Ca₃Mg₄Pd₄ (Immm, no. 71) was studied in r2SCAN, where its width of hyperbolic range equals 0.00 eV and its mean interband ε2 from 800 to 2500 nm equals 40. Hole transport in CdGaPS (R3m, no. 160) was studied in HSE06 + SOC, where its Seebeck coefficient at 600 K (doping 1e+18 per cm³) equals 597 μV/K, its Seebeck coefficient at 600 K (doping 1e+19 per cm³) equals 400 μV/K, its Seebeck coefficient at 600 K (doping 1e+20 per cm³) equals 214 μV/K and its Seebeck coefficient at 600 K (doping 1e+21 per cm³) equals 78 μV/K. Within r2SCAN, AgIrF6 (R-3) is found to have a shear modulus of 7.8 GPa, a Young's modulus of 20.7 GPa, a Poisson ratio of 0.33, a density of 5.92 g/cm³, a hydrostatic bulk modulus of 19.8 GPa and a universal anisotropy index of 5.0. RuNiCuGa (F-43m, no. 216) was studied in PBEsol, where its volume equals 12 Å³ per atom. platinum monogermanide (P6₃/mmc, no. 194) was studied in AM05, where its density of states within about 0.2 eV of the Fermi level equals 0.430 states/eV per atom. K₂TlInCl₄ (P2/m, no. 10) was studied in r²SCAN+rVV10, where its hole mass (at 3° from c) equals 4.2 m_e, its hole mass (along b) equals 7.3 m_e and its hole mass (at 3° from the normal to the bc plane) equals 13 m_e. zinc metatitanate (Cmc2₁, no. 36) was studied in r2SCAN, where its bulk modulus equals 167 GPa. Within HSE06, Zn₆PbS₆Se (R3m, no. 160) is found to have a formation energy of -0.8 eV per atom. NbTiSi4 (C2/m) was studied in SG4, where its formation energy equals -0.6 eV per atom. Within r2SCAN, Pd₂Au₅Zn₅ (C2/m, no. 12) is found to have a mean Bader basin volume (Pd) of 16.1 Å³, a mean Bader basin volume (Au) of 19.4 Å³ and a mean Bader basin volume (Zn) of 11.7 Å³. Pd6ZnAl (Cmmm) was studied in r2SCAN, where its volume equals 15 Å³ per atom. Au2CdSiSe4 (I-42m) was studied in HSE06, where its calculated band gap equals 0.5 eV.